At the GGA-PBEsol level, BGeIn (P6_3/mmc) shows a unit-cell volume of 107.9 Å³ and a number of atoms in the cell of 6. According to r²SCAN, In2N5Sc2Y (Immm) has a unit-cell volume (20 atoms) of 252.5 Å³. According to r²SCAN, AgBaSn2 (Cmcm) has a unit-cell volume (16 atoms) of 477.8 Å³. At the r²SCAN level, Ca5GeSnTe3 (Amm2) shows a unit-cell volume of 612.8 Å³, a number of formula units Z of 2 and a volume per atom of 30.64 Å³. At the TM level, TiAu2 (I4/mmm) shows a unit-cell volume of 99.49 Å³ and a number of formula units Z of 2. According to HSEsol, MgCd7In16Br32 (C2/m) has a unit-cell volume (112 atoms) of 3560 Å³. At the r²SCAN+rVV10 level, GaInTe4Tl2 (I-42m) shows a unit-cell volume of 508.2 Å³ and a number of formula units Z of 2. According to r²SCAN+D3(BJ), Te8TiZr3 (R-3m) has a unit-cell volume (hexagonal axes) of 1116 Å³, a number of formula units Z of 3 and a volume per atom of 31.01 Å³.